Computed values

Ba3BiN (P63/mmc) by AMSET without the carriers' screening of phonons (r2SCAN's bands fitted to HSE06's, with spin-orbit coupling) -> POP share of the total hole scattering rate at 600 K (pure crystal) 99 %, ratio of the maximum p-type power factor along the best axis to the worst-axis power factor at the same carrier concentration (AMSET, 600 K) 1.9, doping-optimised p-type AMSET power factor along the most favourable axis at 600 K 6.0 μW/(cm K²), AMSET electrical conductivity at 600 K for a hole concentration of 10¹⁹ cm⁻³ 48 S/cm, μh (p = 10¹⁹ cm⁻³, 600 K, AMSET) 30 cm2/V·s